PET-OMAD-S (machine-learned potential) run on CaLa2Hg3 (P4/mmm) finished: volume of the conventional unit cell = 164.4 Å³, number of atoms in the cell = 6, volume per atom = 27.39 Å³
r2SCAN run on triclinic Ba2C3CaY2 (P-1) finished: volume of the conventional unit cell (Z = 10) = 2444 Å³
r2SCAN run on cubic O8Sr6Ta (Fm-3m) finished: cell volume = 1061 Å³, number of atoms in the cell = 60
r2SCAN run on orthorhombic Eu3GdO16V4 (C222) finished: volume of the conventional unit cell = 665.8 Å³, number of formula units Z = 2
PBEsol run on tetragonal Co7Ta (P4/mmm) finished: volume of the unit cell = 88.68 Å³, number of formula units Z = 1, volume per atom = 11.09 Å³
PBEsol run on CaYIr3Rh (R3m) finished: conventional cell volume (hexagonal axes) = 313.4 Å³, number of atoms in the cell = 18, volume per atom = 17.41 Å³
r2SCAN run on monoclinic Cd2Se3TeZn2 (C2) finished: conventional cell volume (16 atoms) = 432.0 Å³, volume per atom = 27.00 Å³
r2SCAN run on Ba2Ni3N2 (Cmce) finished: cell volume V = 539.3 Å³, number of atoms in the cell = 28, volume per atom = 19.26 Å³
r2SCAN run on chalcopyrite CuInTe2 finished: cell volume V (Z = 4) = 485.1 Å³
PET-OMat-S (machine-learned potential) run on D022 TaNi3 (I4/mmm) finished: unit cell volume (8 atoms) = 98.50 Å³, volume per atom = 12.31 Å³
r2SCAN+rVV10 run on orthorhombic Al3SbTe3 (Pmn21) finished: volume of the unit cell (Z = 2) = 434.3 Å³
r2SCAN+rVV10 run on orthorhombic Cu3HgI3Te (C2221) finished: unit cell volume = 921.9 Å³, number of atoms in the cell = 32, volume per atom = 28.81 Å³
r2SCAN run on monoclinic Cl8Mn3Na2 (C2/m) finished: cell volume V = 636.2 Å³, number of formula units Z = 2
MACE-MPA-0 (machine-learned potential) run on NiSnS2 (P-3m1) finished: cell volume V (Z = 1) = 73.96 Å³
r2SCAN+rVV10 run on tetragonal AuO2Rb2 (I4/mmm) finished: volume of the unit cell (Z = 2) = 230.8 Å³
PBEsol run on cubic F7HTi4 (P-43m) finished: unit cell volume = 128.8 Å³, number of formula units Z = 1, volume per atom = 10.73 Å³
PBE run on rhombohedral NpO4Sr (R-3m) finished: cell volume V (hexagonal axes, Z = 3) = 249.1 Å³
HSE06 run on cubic Cl6Cs2MnSn (Fm-3m) finished: volume of the conventional unit cell (Z = 4) = 1236 Å³
PET-MAD-S 1.6 (machine-learned potential) run on monoclinic Al2GaSb3 (Cm) finished: unit-cell volume = 704.4 Å³, number of atoms in the cell = 24
HSE06+D3(BJ) run on rhombohedral S2Sn (R-3m) finished: unit cell volume (hexagonal axes) = 588.2 Å³, number of formula units Z = 9
r2SCAN run on orthorhombic N6Sc5Y (Cmmm) finished: unit-cell volume (Z = 2) = 289.2 Å³
r2SCAN run on L1₁-ordered CuPt finished: conventional cell volume (hexagonal axes) = 81.66 Å³, number of formula units Z = 3
LDA run on rock-salt AlSb (Fm-3m) finished: cell volume V = 180.6 Å³, number of atoms in the cell = 8
TM run on orthorhombic Al3AsGaPSb2 (Amm2) finished: volume of the unit cell = 397.7 Å³, number of formula units Z = 2
MACE-MPA-0 (machine-learned potential) run on orthorhombic La2O6W (Pmn21) finished: unit-cell volume = 835.1 Å³, number of atoms in the cell = 54
r2SCAN run on orthorhombic Au5K3Tl (Imma) finished: unit cell volume (Z = 4) = 949.7 Å³, volume per atom = 26.38 Å³
r2SCAN+U run on KZnFeF6 (Imma) finished: conventional cell volume (Z = 4) = 553.7 Å³
r2SCAN run on orthorhombic K2PtSe2 (Immm) finished: cell volume V = 271.0 Å³, number of atoms in the cell = 10
r2SCAN+U run on K2NaMoF6 (Fm-3m) finished: cell volume = 614.0 Å³, number of atoms in the cell = 40
PBEsol run on monoclinic HgSe3Zn2 (C2) finished: unit cell volume (12 atoms) = 262.9 Å³, volume per atom = 21.91 Å³
r2SCAN run on hexagonal In4Ir2Y3 (P-6) finished: unit-cell volume = 203.0 Å³, number of formula units Z = 1, volume per atom = 22.55 Å³
r2SCAN run on cubic LiNi2Sb (Fm-3m) finished: unit-cell volume (16 atoms) = 208.8 Å³